Calculated properties

FeSiN2 [Pna21] by r2SCAN meta-GGA -> largest altermagnetic splitting 0.04 eV, mean altermagnetic splitting 0.008 eV, lead of the best altermagnetic order over the best other 29.0 meV per magnetic atom